SnO with 10^17.5 thallium dopant atoms per cubic centimetre, synthesized at 300 °C with the anion share set to 1 | VASP (PBEsol with hybrid band edges) | log10 of the hole concentration in cm⁻³: 17.48 | acceptor transition level relative to the VBM: 0.0606 eV | supersaturation of the dopant: -0.123 eV